Computed values

With r²SCAN, we obtain for monoclinic Sn2Ta2O7 (space group #12) a shortest Ta nearest-neighbour distance of 1.887 Å and a distance from tantalum to the furthest atom in its first coordination sphere of 1.944 Å.